{"compound": "CdZr3Se3S4", "space_group": "R-3", "method": "r2SCAN+rVV10", "total spin moment per formula unit [μB]": 0.00}